Task: estimate the r2SCAN result for orthorhombic ordered YIn0.25Ga0.75 (Pmm2) (remark: metallic, and in good metals electrons carry most of the heat).
Answer: bulk-to-shear modulus ratio 1.54, speed of sound (longitudinal) 4.79 km s⁻¹, transverse speed of sound 2.83 km s⁻¹, mean sound speed 3.13 km s⁻¹, Debye temperature 319 K and minimum lattice thermal conductivity κ_min 0.68 W/(m K)

Task: estimate the r2SCAN result for tetragonal CoRhGe (P4/nmm) (remark: metallic, and in good metals electrons carry most of the heat).
Answer: bulk-to-shear modulus ratio 3.68, speed of sound (longitudinal) 5.25 km s⁻¹, transverse speed of sound 2.34 km s⁻¹, mean sound speed 2.64 km s⁻¹, Debye temperature 332 K and minimum lattice thermal conductivity κ_min 0.98 W/(m K)